DFT results

FrCo(SO4)2 [P-1] by r2SCAN+U → unit cell volume (Z = 1) 187.1 Å³, volume per atom 15.59 Å³
Co6 Fe2 Pd1 [C2/m] by r2SCAN → unit cell volume (Z = 2) 208.7 Å³, volume per atom 11.59 Å³
Mo1 O5 Si1 [P4/n] by r2SCAN → unit-cell volume 171.2 Å³, number of formula units Z 2
Bi1 Cu1 Te1 [C2/c] by LDA → unit cell volume (Z = 8) 577.3 Å³
Au1 Ga1 Mn2 [P4/mmm] by PBE → volume of the unit cell 61.39 Å³, number of atoms in the cell 4
N2 Te1 U2 [I4/mmm] by PBEsol → unit cell volume 181.3 Å³, number of formula units Z 2
Al1 Co5 Ru1 Ta1 [Pmm2] by MACE-MPA-0 (machine-learned potential) → conventional cell volume 98.03 Å³, number of formula units Z 1
O6 Sn1 Ti2 [C2] by MACE-MPA-0 (machine-learned potential) → unit cell volume (18 atoms) 358.8 Å³
Sr2NiIrAl4 [Amm2] by r2SCAN → cell volume V (16 atoms) 344.5 Å³
ordered BiSbS1.5Te1.5 [Pm] by rVV10 → conventional cell volume 310.9 Å³, number of atoms in the cell 10
Bi1 Ga1 Te1 [Cm] by r2SCAN+rVV10 → volume of the unit cell 418.9 Å³, number of atoms in the cell 12
Co4HfTiGe4 [Cmmm] by PBEsol → conventional cell volume (20 atoms) 275.8 Å³, volume per atom 13.79 Å³
Ag1 F4 Y1 [P4/mmm] by PET-MAD-S 1.6 (machine-learned potential) → volume of the unit cell 84.75 Å³, number of formula units Z 1
Co1 Nb3 Rh2 [C2/m] by r2SCAN → cell volume 363.4 Å³, number of atoms in the cell 24, volume per atom 15.14 Å³
Co1 Mg1 Mn1 Nd6 [Immm] by PBE → unit-cell volume 1030 Å³, number of atoms in the cell 36, volume per atom 28.60 Å³
Bi5 Ga1 Pd4 [C2/m] by r2SCAN → cell volume V 478.4 Å³, number of atoms in the cell 20
Ag2 Rh1 Zn3 [P4/mmm] by BEEF-vdW → cell volume 95.23 Å³, number of atoms in the cell 6
Mg4 Ni1 Sc5 [P4/mmm] by PBEsol → volume of the conventional unit cell (10 atoms) 213.0 Å³
C4 Lu1 Rh1 Sc2 [C2/m] by r2SCAN → conventional cell volume (Z = 4) 385.0 Å³
Ni1 Ta3 [P4/mmm] by PET-OMat-S (machine-learned potential) → volume of the conventional unit cell 65.57 Å³, number of formula units Z 1
beta-LiAl [Fd-3m] by PBEsol → unit-cell volume (Z = 8) 252.5 Å³
Cd2 S1 Se2 Zn1 [P3m1] by PBEsol → volume of the conventional unit cell 149.8 Å³, number of formula units Z 1
Hg1 I4 Sn1 Tl2 [C2/m] by MACE-MPA-0 (machine-learned potential) → cell volume (Z = 2) 684.1 Å³
thiospinel CuIr2S4 [Fd-3m] by r2SCAN+rVV10 → volume of the conventional unit cell 946.4 Å³, number of formula units Z 8
Li2 O5 Ti2 [C2/m] by r2SCAN → conventional cell volume 226.8 Å³, number of atoms in the cell 18, volume per atom 12.60 Å³
Ta1 W3 [Fm-3m] by r2SCAN → cell volume V (16 atoms) 261.8 Å³
double perovskite Sr2ZnWO6 [P21/c] by r2SCAN → conventional cell volume 250.2 Å³, number of atoms in the cell 20
MnSiO3 clinopyroxene by r2SCAN+D4 → unit cell volume (40 atoms) 453.6 Å³
Sc2Ge3 [Immm] by r2SCAN → cell volume V (Z = 2) 188.9 Å³, volume per atom 18.89 Å³
Fe3Al [Fm-3m] by PW91 → unit cell volume (Z = 4) 188.3 Å³, volume per atom 11.77 Å³
ordered Mg0.25Hg0.5Zn0.25Te [R3m] by PBEsol → unit cell volume (hexagonal axes, 24 atoms) 619.6 Å³
Mg1 N2 Ti1 [R-3m] by r2SCAN → cell volume (hexagonal axes, Z = 3) 117.2 Å³